Computed values

BaInGaF₆ (P3m1), Si on the Ga site (Si_Ga) | r2SCAN with HSE06 band edges | zero phonon line (hole capture at charge 0): 3.89 eV | relaxation energy (hole capture at charge 0): 2.47 eV | mean phonon energy (hole capture at charge 0): 35 meV | lower bound on the Huang Rhys factor (hole capture at charge 0): 70.1 | classical barrier to nonradiative capture (hole capture at charge 0): 0.20 eV | emission peak if radiative (hole capture at charge 0): 1.42 eV
Y₂NiRh (P2₁/m) | r²SCAN | elastic constant (C46): 1.9 GPa
Cu₂GaAlSe₂S₂ (C2), hole carriers | r2SCAN + spin-orbit coupling | Seebeck coefficient at 900 K (doping 1e+18 per cm³): 773 μV/K | Seebeck coefficient at 900 K (doping 1e+19 per cm³): 578 μV/K | Seebeck coefficient at 900 K (doping 1e+20 per cm³): 382 μV/K | Seebeck coefficient at 900 K (doping 1e+21 per cm³): 200 μV/K
Ti₂Mo₂GeSi (P4mm), with the lattice vectors of Ti₂V₂GeSi | HISS | calculated band gap: 0.00 eV
Zr2Ni12P7 (P-6), neutral Zr vacancy, site 1d at 1/3 2/3 0.5, Zr-rich | r²SCAN | unrelaxed formation energy: 3.18 eV | change of net moment: 0.0 μB
CrOCl (Pmmn) | r2SCAN+U+rVV10 | electrons per atom (filled shells, Cr 3d): 4.1 | band centre from the valence band top (filled shells, Cr 3d): -2.81 eV | electrons per atom (filled shells, O 2p): 5.0 | band centre from the valence band top (filled shells, O 2p): -4.37 eV | electrons per atom (filled shells, Cl 3p): 5.4 | band centre from the valence band top (filled shells, Cl 3p): -3.10 eV
Mg₂Ag₄Zn (Cmmm) | r²SCAN | elastic constant (C11): 106 GPa | elastic constant (C12): 59.4 GPa | elastic constant (C13): 57.0 GPa | elastic constant (C22): 93.4 GPa | elastic constant (C23): 70.4 GPa | elastic constant (C33): 99.4 GPa
CoMn₃O₈ (P6₃mc) | r2SCAN+U | magnetisation: 0.79 T
Ca3Zr2NbN6 (C2/m) | r²SCAN | shear modulus: 140 GPa | Young's modulus: 335 GPa | Poisson ratio: 0.20 | density: 5.17 g/cm³ | hydrostatic bulk modulus: 185 GPa | universal anisotropy index: 0.05
HfNb₂Se₆ (C2/m) | r2SCAN+rVV10 | mean Bader basin volume (Hf): 12.8 Å³ | mean Bader basin volume (Nb): 13.6 Å³ | mean Bader basin volume (Se): 28.0 Å³
SrCuCrTe3 (Cmcm) | r2SCAN+rVV10 | sizes of spin moments (with spin-orbit coupling, Cr): 3.37 μB | net spin moment (with spin-orbit coupling): 3.09 μB per formula unit
Ag2SnSe2S (Cmc21) | r2SCAN+rVV10 | calculated band gap: 0.23 eV